Calculated properties

With r2SCAN, we obtain for ZnBeGe2N4 in I-4 an energy of formation of -0.51 eV per atom.
Calculations on InAsS in No. 62 with rev-vdW-DF2 yield an energy of formation of -0.34 eV per atom.
With r2SCAN+rVV10, we obtain for rhombohedral In<sub>6</sub>WO<sub>12</sub> (0001) with a trigonal BaMg<sub>2</sub>Bi<sub>2</sub> (0001) overlayer a work of separation of 1.05 J/m², a shortest distance across of 1.95 Å and an interface dipole of -0.99 eV.
Calculations on ordered Al<sub>0.5</sub>In<sub>0.5</sub>Ni in No. 194 with PBEsol yield an elastic constant C33 of 221.7 GPa, an elastic constant C44 of 72.54 GPa, a Poisson's ratio (Hill average) of 0.279, a longitudinal speed of sound in a polycrystal of 5.584 km/s, a transverse speed of sound in a polycrystal of 3.090 km/s and an elastic Debye temperature of 425.3 K.
Calculations on Ca<sub>3</sub>Mn<sub>2</sub>O<sub>7</sub> in No. 63 with r2SCAN+U yield a mean Bader basin volume (Ca) of 11.4 Å³, a mean Bader basin volume (Mn) of 6.4 Å³ and a mean Bader basin volume (O) of 12.3 Å³.
With TASK, we obtain for Mg<sub>3</sub>Nb<sub>6</sub>O<sub>11</sub> in No. 164 a calculated excess of the least direct gap over the band gap in TASK of 0.46 eV.
With r2SCAN, we obtain for Co<sub>2</sub>HfIn in No. 123 a unscreened plasma energy of free electrons of 3.45 eV, a least unscreened plasma energy over polarisations of 1.84 eV, a lowest plasmon of 12.90 eV, a sunlight absorbed by an opaque piece of 50 %, a daylight through a 10 nm film of 21 % and a width of hyperbolic range of 0.21 eV.
With r2SCAN, we obtain for ZnP in No. 61 an electron density of states mass of 1.2 m_e, an effective density of conduction states at 300 K of 3.3e+19 per cm³, a distance to the next conduction band of 0.09 eV, a hole mass of 0.40 m_e, a hole density of states mass of 0.85 m_e and an effective density of valence states at 300 K of 1.9e+19 per cm³.
Calculations on YCoGa in No. 62 (double counting: fixed, bands: pbesol, kelvin: 600) with PBEsol+DMFT at 600 K with a fixed double counting yield a magnetic ions' share of the states at the poorer edge of the gap by DMFT, taken as 0 if there is no gap or a wide band sets it of 0.00 %.
With Boltzmann equation in r2SCAN, we obtain for barium hexatitanate in No. 2 a share of the lattice thermal conductivity that is tunnelling between modes at 300 K by the Boltzmann equation in r2SCAN of 36.04 %, a ratio of the best direction's lattice thermal conductivity to the worst's at 300 K by the Boltzmann equation in r2SCAN of 1.19, a lattice thermal conductivity in its worst direction at 300 K by the Boltzmann equation in r2SCAN of 2.14 W/(m K), a mean width of the phonons, as a share of their frequency, at 300 K by the Boltzmann equation in r2SCAN of 3.76 % and a mean lattice thermal conductivity in r2SCAN at 300 K of 2.33 W/(m K).
With r2SCAN with HSE06 band edges, we obtain for substitutional N on the O site (N<sub>O</sub>) in barytocalcite Ba<sub>0.5</sub>Ca<sub>0.5</sub>CO<sub>3</sub> (4f site at (0.35, 0.54, 0.11)) a zero phonon line (electron capture at charge 0) of 4.02 eV, a relaxation energy (electron capture at charge 0) of 1.35 eV, a mean phonon energy (electron capture at charge 0) of 90 meV, a lower bound on the Huang Rhys factor (electron capture at charge 0) of 15.0, a classical barrier to nonradiative capture (electron capture at charge 0) of 1.31 eV and an emission peak if radiative (electron capture at charge 0) of 2.66 eV.
Calculations on SrTiSi<sub>3</sub>O<sub>9</sub> in No. 188 with r2SCAN yield a rms displacement along one axis at 298 K (Sr) of 0.110 Å, a rms displacement along one axis at 298 K (Ti) of 0.068 Å, a rms displacement along one axis at 298 K (Si) of 0.065 Å and a rms displacement along one axis at 298 K (O) of 0.091 Å.
With r2SCAN, we obtain for a (001) slab of strontium yttrium niobate in No. 14 a surface energy of 1.15 J/m².
Calculations on cubic Mg<sub>2</sub>Si (111) with a tetragonal NbGa<sub>3</sub> (001) overlayer with r2SCAN+rVV10 yield a shortest distance across of 2.53 Å and an interface dipole of 1.51 eV.
With r2SCAN, we obtain for Er<sub>2</sub>Mo<sub>2</sub>C<sub>3</sub> in No. 12 an interband ε2 (3 eV) of 13 and an interband ε2 (5 eV) of 8.7.
With r2SCAN with HSE06 band edges, we obtain for Al vacancy in ScAl7N8 in Cm (site 2a at 0.51 0 0.01) (remark: further charges may be stable) a zero phonon line (electron capture at charge -2) of 2.35 eV, a relaxation energy (electron capture at charge -2) of 0.73 eV, a mean phonon energy (electron capture at charge -2) of 77 meV, a lower bound on the Huang Rhys factor (electron capture at charge -2) of 9.5, a classical barrier to nonradiative capture (electron capture at charge -2) of 0.91 eV and an emission peak if radiative (electron capture at charge -2) of 1.63 eV.
With r2SCAN+U, we obtain for Mn2Nb2O7 in C2/m a distance to the next valence band of its spin of 0.07 eV.
Calculations on VTiSiC<sub>3</sub> in No. 156 with HISS yield a calculated band gap of 0.00 eV.
With r2SCAN, we obtain for ZrCuAl<sub>2</sub> in No. 123 a resistivity from phonons at 300 K (in the basal plane) of 15.82 μΩ cm, a resistivity from phonons at 300 K (along c) of 11.36 μΩ cm, an electron-phonon coupling constant λ of 0.265 and an electrons' mean free path at 300 K of 11.54 nm.
With HSE06, we obtain for the (10-1) surface of Ti2Se9 in P-1 (ending in Se over Se and Se, from the bulk band edges) a surface electron affinity of 4.23 eV.
Calculations on Li<sub>2</sub>Hg<sub>2</sub>IrO<sub>6</sub> in No. 12 with r2SCAN yield an electrons per atom (filled shells, Hg 5d) of 9.7, a band centre from the valence band top (filled shells, Hg 5d) of -7.06 eV, an electrons per atom (filled shells, Ir 5d) of 6.1, a band centre from the valence band top (filled shells, Ir 5d) of -5.03 eV, an electrons per atom (filled shells, O 2p) of 5.0 and a band centre from the valence band top (filled shells, O 2p) of -3.48 eV.
Calculations on ordered CaIrGe<sub>0.5</sub>Si<sub>0.5</sub> in No. 99 with r2SCAN yield a states at Fermi level with spin-orbit coupling of 0.52 per eV per atom.
With r2SCAN, we obtain for WCrRh6 in P-6m2 an elastic constant (C11) of 467 GPa, an elastic constant (C12) of 173 GPa, an elastic constant (C13) of 165 GPa, an elastic constant (C33) of 517 GPa and an elastic constant (C44) of 102 GPa.
With r2SCAN, we obtain for ScAs<sub>3</sub>O<sub>9</sub> in No. 9 (remark: signs depend on the cell's orientation) a Pockels coefficient (r42) of 1.89 pm/V, a Pockels coefficient (r23) of 1.87 pm/V, a Pockels coefficient (r11) of 1.16 pm/V, a Pockels coefficient (r33) of -0.87 pm/V, a Pockels coefficient (r13) of -0.74 pm/V and a Pockels coefficient (r21) of 0.52 pm/V.
Calculations on Sr<sub>2</sub>MnPt<sub>3</sub>Ga<sub>4</sub> in No. 115 with r2SCAN yield a quadrupole coupling size (Mn) of 12.2 MHz and a highest NQR line (Mn) of 3.57 MHz.
With r2SCAN, we obtain for CaCuScTeSe2 in Cmcm a field gradient Vzz (Te) of 7.90 ×10²¹ V/m², a field gradient's asymmetry (Te) of 0.22, a field gradient Vzz (Se) of 6.60 ×10²¹ V/m² and a field gradient's asymmetry (Se) of 0.55.
With r2SCAN+rVV10, we obtain for C<sub>4</sub>H<sub>5</sub>NO<sub>2</sub>S<sub>2</sub> in No. 19 a field gradient Vzz (N) of -7.45 ×10²¹ V/m², a field gradient's asymmetry (N) of 0.35, a quadrupole coupling size (N) of 3.68 MHz and a highest NQR line (N) of 3.08 MHz.
Calculations on Rb<sub>2</sub>Mg<sub>2</sub>TeO<sub>6</sub> in No. 12 with r2SCAN shifted to the HSE06 gap yield an onset of direct absorption at 1 per μm of 5.31 eV, a calculated onset above band gap of 0.51 eV, an onset of direct absorption at 10 per μm of 5.74 eV, a direct absorption at 589 nm of 0.00 per μm and an efficiency of an ideal solar cell 0.5 μm thick by direct absorption of 0.0 %.
With HSEsol, we obtain for a sheet of GdSI in No. 59 (1 monolayer) a surface ionization energy of 7.28 eV.
With r2SCAN, we obtain for a random alloy of Ir<sub>1−x</sub>Al<sub>x</sub> (x = 0.508) in No. 225 an energy of formation of -0.59 eV per atom.
Calculations on Rb<sub>3</sub>La<sub>3</sub>NpO<sub>8</sub> in No. 166 with r2SCAN+U yield an energy above hull of 17 meV/atom and a density of 5.55 g/cm³.
With r2SCAN, we obtain for dichromium carbide in No. 60 an energy of formation of 0.00 eV per atom.